[band alignment in G0W0 (on r2SCAN's bands)] RbTaNb₂O₈ (P1, #1), (1 0 0) slab: G0W0 ionization potential of the most stable surface = 7.92 eV, surface electron affinity from one-shot GW = 3.91 eV
[G₀W₀@r2SCAN, with the vacuum from r2SCAN] barium selenate (I4₁/a, #88), (0 0 1) slab: G0W0 ionization potential of the most stable surface = 9.01 eV, G0W0 electron affinity of the most stable surface = 1.72 eV